DFT results

| crystal | space group | theory | result |
|---|---|---|---|
| Cl6 Rb3 Sc1 | R-3 | DFT-LDA | cell volume V (hexagonal axes) 901.3 Å³; number of formula units Z 3 |
| Cl6 K1 Pu2 | P-31m | r2SCAN+U | cell volume V (9 atoms) 305.1 Å³ |
| Ag3 Au1 Ga2 La2 Mg2 | C2 | r2SCAN+SOC | cell volume V 444.0 Å³; number of atoms in the cell 20 |
| CdSiN2 | I-42d | r2SCAN meta-GGA | cell volume V 188.2 Å³; number of atoms in the cell 16 |
| Al3 As2 B1 P2 | Fmm2 | PET-OMat-S (machine-learned potential) | cell volume V 624.1 Å³; number of atoms in the cell 32 |
| Ba1 Ga5 Sc4 | P4/mmm | r2SCAN meta-GGA | cell volume V (10 atoms) 210.3 Å³ |
| Ga2 O8 Sb1 Ta1 | Imm2 | r2SCAN meta-GGA | cell volume V (Z = 2) 260.6 Å³; volume per atom 10.86 Å³ |
| chalcopyrite CuGaS₂ | I-42d | DFT (PBEsol) | cell volume V (16 atoms) 297.5 Å³ |